{"formula": "GaSnSb", "sg": "P6_3mc, no. 186", "xc": "r2SCAN+rVV10", "signed distance to the hull of all other phases (positive above) [meV per atom]": 44, "crystal binding energy relative to isolated atoms [eV/atom]": 3.19, "total density of states (TDOS) at EF [per eV per atom]": 0.02}